Simulation summary

1. (10-2)-oriented Bi3FeNb12O36 surface (P1): r2SCAN meta-GGA (remark: may be polar) E_surf 0.8 J/m²
2. SnS (P212121), (100) surface, ending in Sn over Sn and S: r²SCAN+rVV10 E_surf 0.4 J/m²
3. Sc6Al2O (Fm-3m), (111) surface, ending in half a plane of O over Sc3Al: r2SCAN meta-GGA E_surf 1.2 J/m²
4. (210)-oriented pyrite-type NiS2 surface: r2SCAN meta-GGA E_surf 0.8 J/m²
5. BaZn2Al (R3m), (11-20) surface, 8.7 Å film: DFT (PBEsol) E_surf 0.7 J/m²
6. Mg3SbN (Pm-3m), (100) surface: r2SCAN meta-GGA E_surf 1.0 J/m²
7. (11-1)-oriented LaCO surface (C2/m), top layer O, then C: r2SCAN meta-GGA E_surf 0.6 J/m²
8. (110)-oriented CoPt7 surface (Fm-3m), top layer half a plane of Pt, then CoPt3: r2SCAN meta-GGA E_surf 2.0 J/m²